First-principles data

crystal, space group, method, stiffness coefficient c11 [GPa], stiffness coefficient c12 [GPa], stiffness coefficient c13 [GPa], stiffness coefficient c22 [GPa], stiffness coefficient c23 [GPa], stiffness coefficient c33 [GPa]
MgMo3S4, P-1, r²SCAN, 212, 40.9, 59.2, 159, 47.0, 185